Calculated properties

LiH2PO4 (C222) / r²SCAN+D4 / total spin moment 0.00 μB/formula unit
monoclinic sodium praseodymium tungsten oxide (Na5PrW4O16) (P2/m) / r2SCAN (remark: 4f moments left out) / total spin moment per formula unit 0.00 μB